| Crystal | Space group | Case | Theory | Ru isomer shift δ (vs. Ru metal) [mm/s] | Nuclear quadrupole coupling constant of ruthenium [mm/s] | Electric field gradient Vzz at Ru [×10²¹ V/m²] | (Vxx − Vyy)/Vzz at the Ru site |
|---|---|---|---|---|---|---|---|
| orthorhombic NiRuY6 | Pmc2_1 | 99Ru Mössbauer spectrum | DFT (r2SCAN) | 0.26 | 0.50 | 6.44 | 0.61 |
| tetragonal Pd2Pt9Ru | P4/mmm | 99Ru Mössbauer spectrum | DFT (r2SCAN) | -0.39 | 0.09 | 1.19 | 0.15 |
| tetragonal IrRu2Sc3 | P4/mmm | 99Ru Mössbauer spectrum | DFT (r2SCAN) | -0.12 | 0.04 | 0.46 | 0.00 |